We ran r2SCAN+rVV10 on C14H12CdN8S2 (P-1, #2) and found that its DOS effective mass m*_DOS (holes) is 15 mₑ, its valence-band effective DOS at 300 K is 1.5e+21 cm⁻³ and its VB1–VB2 splitting is 0.13 eV.